Compound, Space group, System, Method, Remark, Result
Hf2SnB, R-3m, -, r²SCAN, -, Im ε_inter at ħω = 0.5 eV 26; Im ε_inter at ħω = 0.75 eV 23; Im ε_inter at ħω = 1 eV 26; Im ε_inter at ħω = 1.25 eV 23; Im ε_inter at ħω = 1.5 eV 20; Im ε_inter at ħω = 2 eV 21
Ni2AuIn, "P4/mmm, no. 123", under biaxial strain of -0.75% in the (100) plane, GGA-PBEsol, -, theoretical bandgap energy 0.00 eV
Hf3Pd, "Cmcm, no. 63", -, r²SCAN, -, Im ε_inter at ħω = 0.5 eV 56; Im ε_inter at ħω = 0.75 eV 54; Im ε_inter at ħω = 1 eV 43; Im ε_inter at ħω = 1.25 eV 33; Im ε_inter at ħω = 1.5 eV 32; Im ε_inter at ħω = 2 eV 25
Ag4SbSe5, "I4/m, no. 87", -, r²SCAN, -, formation enthalpy -0.14 eV per atom
Sr2PdGa10, "I4/mmm, no. 139", -, r²SCAN, -, ρλ figure of merit along the worst transport axis 41.6 ×10⁻¹⁶ Ω m²
TlSn2Cl5, "I4/mcm, no. 140", -, r2SCAN+rVV10, -, u_rms of Tl along c at 298 K 0.167 Å; rms thermal displacement of Tl atoms normal to the c axis at 298 K 0.194 Å; u_rms of Sn along c at 298 K 0.166 Å; rms thermal displacement of Sn atoms normal to the c axis at 298 K 0.194 Å; u_rms of Cl along c at 298 K 0.154 Å; rms thermal displacement of Cl atoms normal to the c axis at 298 K 0.161 Å
ekanite (Ca2ThSi8O20), -, "La at the Ca position, at the defect's most favorable μ limit", r2SCAN with HSE06 band edges, further charges may be stable, E_form at the VBM (q = +1) -4.02 eV; E_form at the VBM (q = -1) 8.80 eV
Ga3AlN4, "Pm, no. 6", "Co at the Ga position, Wyckoff site 1b, x = 0.0, y = 0.5, z = 0.5", HSE, -, (+/0) level relative to the valence band maximum 0.26 eV; (+/0) level's depth below the conduction band minimum 3.46 eV; (0/−) level relative to the valence band maximum 1.66 eV; (0/−) level's depth below the conduction band minimum 2.06 eV
BaSrMgAsP, "Cmc2_1, no. 36", n-type carriers, HSE06 + SOC, -, maximum S²σ/τ at 300 K for abs(S) ≥ 100 μV/K 3.5 ×10¹⁰ W/(m K² s); maximum S²σ/τ at 600 K for abs(S) ≥ 100 μV/K 9.6 ×10¹⁰ W/(m K² s); maximum S²σ/τ at 900 K for abs(S) ≥ 100 μV/K 26 ×10¹⁰ W/(m K² s)
Y5ZrIr6, "Immm, no. 71", -, r²SCAN, -, formation enthalpy -0.87 eV per atom
Sr2CoO3H, "Immm, no. 71", -, GGA-PBEsol, -, polycrystalline longitudinal sound velocity 6.325 km/s; S-wave velocity of the polycrystalline material 3.653 km/s; Debye temperature from elastic constants 530.0 K
IrNiIn4, "P4/mmm, no. 123", -, GGA-PBEsol, -, minimum optical phonon frequency ω_min at the Γ point (imaginary modes negative) 85.98 cm⁻¹
HfNbNi14, "P4/mmm, no. 123", -, r2SCAN + SOC, -, Hf orbital magnetic moment (spin quantization axis along b) -0.003 μ_B; Hf orbital moment for magnetization along the c axis -0.003 μ_B
MgPdF6, R-3, -, r²SCAN, -, elastic constant C11 70.0 GPa; elastic constant C12 0.5 GPa; elastic constant C13 35.5 GPa; elastic constant C33 98.9 GPa; elastic constant C44 53.3 GPa; elastic constant C14 -23.0 GPa
MgTiCu4Zn2, "P4/mmm, no. 123", -, r²SCAN, -, ρλ figure of merit along the worst transport axis 14.6 ×10⁻¹⁶ Ω m²
Bi2Si3O9, "P6_3/m, no. 176", Bi self-interstitial, r2SCAN with HSE06 band edges, further charges may be stable, N_unpaired (q = +3) 0.00; N_unpaired (q = +2) 1; N_unpaired (q = +1) 0.00; N_unpaired (q = -1) 0.00; N_unpaired (q = -2) 1